{"formula": "Zr2ZnIn", "sg": "P4/mmm", "xc": "HISS", "unit cell volume (Z = 1) [Å³]": 80.46}
{"formula": "Cu2InAlSe4", "sg": "I-4", "xc": "rSCAN", "volume of the conventional unit cell (16 atoms) [Å³]": 368.8, "volume per atom [Å³]": 23.05}
{"formula": "SrGeP2O8", "sg": "C2/m", "xc": "DFT-HSE06", "unit cell volume (Z = 2) [Å³]": 296.0}
{"formula": "Hf5Ni3", "sg": "P4/mmm", "xc": "DFT-PBEsol", "cell volume [Å³]": 135.7, "number of atoms in the cell": 8}
{"formula": "YInGa2Al2P6", "sg": "Cm", "xc": "DFT-PBEsol", "conventional cell volume [Å³]": 542.4, "number of formula units Z": 2}
{"formula": "Ba2La2SbAs", "sg": "Cmcm", "xc": "HSEsol", "unit cell volume [Å³]": 838.9, "number of formula units Z": 4, "volume per atom [Å³]": 34.95}
{"formula": "Bi2MgSnO6", "sg": "R3", "xc": "DFT-r2SCAN", "unit cell volume (hexagonal axes) [Å³]": 400.5, "number of atoms in the cell": 30}
{"formula": "In2Ga2Sb3As", "sg": "R3m", "xc": "PET-OMAD-S (machine-learned potential)", "unit cell volume (hexagonal axes) [Å³]": 722.2, "number of formula units Z": 3, "volume per atom [Å³]": 30.09}
{"formula": "KInAt4", "sg": "I222", "xc": "DFT-r2SCAN", "cell volume (Z = 2) [Å³]": 616.4, "volume per atom [Å³]": 51.37}
{"formula": "MnAu8In2", "sg": "C2/m", "xc": "DFT-r2SCAN", "volume of the unit cell [Å³]": 398.2, "number of formula units Z": 2, "volume per atom [Å³]": 18.10}
{"formula": "Mg4CdZnAs4", "sg": "Pm", "xc": "DFT-PBEsol", "unit cell volume (10 atoms) [Å³]": 206.0}
{"formula": "Li2TaOsO6", "sg": "R3", "xc": "MACE-MPA-0 (machine-learned potential)", "volume of the unit cell (hexagonal axes, Z = 3) [Å³]": 320.1}